Pt(111)/X1 oxyorthosilicate-structured La2SiO5(100) interface by r²SCAN+rVV10 (remark: this method failed a lab check: a work of adhesion's change between two substrates) -> work of separation 1.23 J/m², work of adhesion (at most twice the metal's surface energy) 1.23 J/m², contact angle 114 degrees